| compound | space group | method | remark | result |
|---|---|---|---|---|
| orthorhombic Sr3BaSeTe3 | Amm2, orthorhombic | PET-OMAD-S (machine-learned potential) | - | cell volume 573.3 Å³; number of formula units Z 2 |
| Ge6SSe3Te2 | C2/m | PET-MAD-S 1.6 (machine-learned potential) | - | volume of the unit cell (24 atoms) 569.8 Å³ |
| hexagonal RbTe | P63/mmc, hexagonal | r²SCAN+rVV10 | - | unit cell volume (4 atoms) 181.2 Å³ |
| orthorhombic MgCu2SiSe2S2 | Fmm2, orthorhombic | r2SCAN | - | volume of the unit cell 645.4 Å³; number of formula units Z 4; volume per atom 20.17 Å³ |
| trigonal RuRh | P3m1, trigonal | LDA | - | unit cell volume 52.72 Å³; number of atoms in the cell 4 |
| monoclinic Bi2ScS4Cl | C2/m, monoclinic | PBEsol | doubtful: it relaxed to a cell whose proportions differ from the given one's by over 8% | cell volume 355.6 Å³; number of formula units Z 2 |
| wurtzite zinc(II) sulfide | - | PBEsol | - | conventional cell volume 77.00 Å³; number of formula units Z 2; volume per atom 19.25 Å³ |
| trigonal GeHgS2 | P-3m1, trigonal | PET-OMAD-S (machine-learned potential) | - | unit cell volume 86.54 Å³; number of formula units Z 1; volume per atom 21.63 Å³ |
| Pa2Rh6B | P-3m1 | r2SCAN | - | unit cell volume 138.9 Å³; number of atoms in the cell 9; volume per atom 15.43 Å³ |
| LuHfTaO6 | P212121 | HSEsol | - | volume of the conventional unit cell 430.6 Å³; number of formula units Z 4 |
| monoclinic ordered AlAs0.75P0.25 | Cm, monoclinic | GFN1-xTB (tight binding) | - | conventional cell volume (16 atoms) 344.5 Å³ |
| chalcostibite copper antimony disulphide | Pnma, orthorhombic | r2SCAN | - | unit-cell volume (Z = 4) 335.8 Å³ |
| cubic InPF6 | Pa-3, cubic | r²SCAN+rVV10 | - | cell volume 455.7 Å³; number of atoms in the cell 32; volume per atom 14.24 Å³ |
| SrFe2O4 | Cc | r2SCAN | - | unit cell volume 410.8 Å³; number of formula units Z 4 |
| FeCo2Ni3 | C2/m | EAM (force field) | - | unit cell volume (12 atoms) 133.0 Å³ |
| InAl2N3 | Cm | PBEsol | - | cell volume V 288.9 Å³; number of formula units Z 4; volume per atom 12.04 Å³ |
| InTe | Immm | PBEsol | - | unit-cell volume (8 atoms) 232.3 Å³ |
| cubic InLiCs2Cl6 | Fm-3m, cubic | HSE06 | - | unit cell volume 1123 Å³; number of atoms in the cell 40 |
| tetragonal In4Zr3Li | I4/mmm, tetragonal | r²SCAN+rVV10 | - | unit cell volume (Z = 2) 338.6 Å³ |
| cubic InCuAg | F-43m, cubic | r2SCAN | - | unit cell volume (12 atoms) 228.9 Å³; volume per atom 19.08 Å³ |
| tetragonal Al3PAs2 | I-4m2, tetragonal | PET-OMAD-S (machine-learned potential) | - | unit cell volume 264.4 Å³; number of formula units Z 2 |
| trigonal GeSi3C3Sn | P3m1, trigonal | SevenNet-l3i5 (machine-learned potential) | - | cell volume V (8 atoms) 114.8 Å³ |
| trigonal ZnGeSb | P-3m1, trigonal | r²SCAN+SOC | - | volume of the conventional unit cell (6 atoms) 160.9 Å³ |
| trigonal UAgI6 | P-31m, trigonal | r²SCAN+rVV10 | - | cell volume V 319.6 Å³; number of formula units Z 1 |
| Sr2PbNbO6 | I4/m | r2SCAN | - | unit-cell volume (20 atoms) 290.6 Å³; volume per atom 14.53 Å³ |
| cubic Hg3MgTe4 | P-43m, cubic | PBEsol | - | unit cell volume 273.6 Å³; number of formula units Z 1; volume per atom 34.21 Å³ |
| tetragonal Ga3CuPr | I4mm, tetragonal | r2SCAN | - | volume of the conventional unit cell 185.9 Å³; number of atoms in the cell 10; volume per atom 18.59 Å³ |
| tetragonal ScLiK2Br6 | P4/mbm, tetragonal | PET-OMat-S+D3(BJ) (machine-learned potential) | - | cell volume 587.3 Å³; number of atoms in the cell 20 |
| orthorhombic ZnCaO2 | Cmmm, orthorhombic | PBEsol | - | unit cell volume (Z = 4) 240.0 Å³ |
| TiFeGa | P-62m | r2SCAN | - | conventional cell volume (Z = 3) 127.0 Å³ |
| tetragonal AgK2RbO2 | I4/mmm, tetragonal | r²SCAN+D3(BJ) | - | cell volume (12 atoms) 270.5 Å³; volume per atom 22.54 Å³ |
| trigonal Au2ScYGe2 | P3m1, trigonal | PBEsol | - | unit cell volume (6 atoms) 115.4 Å³ |